DFT results

crystal & symmetry & case & theory & remark & result \\
\hline
V6MoCr5 & Cmmm & - & r²SCAN & - & average atomic basin volume of vanadium from Bader analysis 11.4 Å3; average atomic basin volume of molybdenum from Bader analysis 18.3 Å3; average atomic basin volume of chromium from Bader analysis 13.9 Å3 \\
52.6SnO2–16.7Al2O3–11.5In2O3–19.2ZnO glass (mol%) & - & - & r²SCAN+rVV10 & a learned potential made the glass; this method failed its lab check; its conductivities tend to be low & thermal conductivity at 600 K from Allen-Feldman theory 0.916 W/m·K \\
CaGe2O5 & Pbam & (201) surface & band alignment (HSE06, as a correction to r²SCAN) & - & E_CBM − E_CBM(GaAs) at the HSE06 level 0.51 eV; HSE06 hole injection barrier from GaAs 3.02 eV; limiting energy barrier from GaAs at the lowest-energy facet with the HSE06 hybrid functional 0.51 eV \\
TaAlCa2O6 & P2_1/c, monoclinic & - & evGW0 from r²SCAN & - & Eg^dir (evGW₀) 7.13 eV \\
GaScCu2O4 & P-3m1, trigonal & - & r²SCAN & - & highest LO frequency of the IR-active modes 762 1/cm \\
MoAg2Te4O12 & C2/c, monoclinic & - & r²SCAN & - & shear modulus of elasticity 15.1 GPa; Young's modulus (Y) 40.3 GPa; Poisson ratio (ν) 0.33; ρ 5.96 g/cm3; bulk modulus 37.9 GPa; universal anisotropy 1.4 \\
Al2CS & P-4m2, tetragonal & - & r²SCAN & signs depend on the cell's orientation & piezoelectric strain constant d15 -0.7 pC/N; piezoelectric strain constant d31 0.6 pC/N \\
SnTl6Br8 & R-3, rhombohedral & - & r²SCAN+rVV10 & - & atomic volume 34.8 Å^3/atom \\
TlFeVS3 & P21/m & - & r²SCAN & - & hole effective mass along [010] 1.1 m₀; hole mass 3° off the a-axis 6.0 m₀ \\
C17H13N3O & P-1 & - & r²SCAN+rVV10 shifted to the HSE06 gap & - & refractive index for 589 nm light polarised at an angle of 26° to the a-axis 1.75; n (λ = 589 nm, E at 36° to c) 1.81; n (λ = 589 nm, E at 54° to c) 2.08 \\
In2Ga2Co3 & R-3m, rhombohedral & -0.75% (10-10) biaxial strain & PET-OMat-S (machine-learned potential) & - & atomic volume 15.2 Å^3/atom \\
TiCrTlCl6 & C2/c, monoclinic & - & r²SCAN + spin-orbit coupling & - & orbital moment per Cr atom for M ∥ [1 0 −0.34] -0.029 μB; orbital moment per Ti atom for M ∥ [1 0 −0.34] -0.020 μB; Ti orbital moment for magnetization along the b axis -0.009 μB \\